Simulation summary

With r2SCAN+DMFT at 600 K with a fixed double counting, we obtain for HoFe6Ga6 (space group Immm) (remark: 4f levels left out) a daylight transmittance of a metal's 10 nm film by DMFT of 23 %, a paramagnet's gap in DMFT's optics of 0.0 eV, a weight of the conductivity under 0.5 eV by DMFT, as a share of the bands' of 67 %, an absorption coefficient at 5000 nm by DMFT of 25.6 per μm, a reflectance at 5000 nm by DMFT of 81 % and a solar absorptance of a flat surface by DMFT of 42.1 %.
With r2SCAN+DMFT at 600 K with a fixed double counting, we obtain for MnFe2Ga3 intermetallic (space group Cmmm) a daylight transmittance of a metal's 10 nm film by DMFT of 25 %, a paramagnet's gap in DMFT's optics of 0.0 eV, a weight of the conductivity under 0.5 eV by DMFT, as a share of the bands' of 43 %, an absorption coefficient at 5000 nm by DMFT of 24.2 per μm, a reflectance at 5000 nm by DMFT of 81 % and a solar absorptance of a flat surface by DMFT of 44.8 %.
Calculations on manganese aluminum boride (Mn3Al2B2) (space group Cmmm) with r2SCAN+DMFT at 600 K with a fixed double counting yield a daylight transmittance of a metal's 10 nm film by DMFT of 32 %, a paramagnet's gap in DMFT's optics of 0.0 eV, a weight of the conductivity under 0.5 eV by DMFT, as a share of the bands' of 81 %, an absorption coefficient at 5000 nm by DMFT of 21.8 per μm, a reflectance at 5000 nm by DMFT of 79 % and a solar absorptance of a flat surface by DMFT of 48.9 %.
Calculations on Heusler Co2MnSb with r2SCAN+DMFT at 600 K with no U on the anions and a fixed double counting yield a daylight transmittance of a metal's 10 nm film by DMFT of 28 %, a paramagnet's gap in DMFT's optics of 0.0 eV, a weight of the conductivity under 0.5 eV by DMFT, as a share of the bands' of 47 %, an absorption coefficient at 5000 nm by DMFT of 23.0 per μm, a reflectance at 5000 nm by DMFT of 81 % and a solar absorptance of a flat surface by DMFT of 43.4 %.